According to r2SCAN, interfacial arsenic impurity on silicon lattice sites, ScSi(010) on Si(001) (at a coverage of 1.69 × 10¹⁴ atoms cm⁻²) (remark: a lone dopant may differ; an idealized interface; this method failed its lab check) has a dopant energy difference (ScSi interior minus Si interior) of -1.12 eV.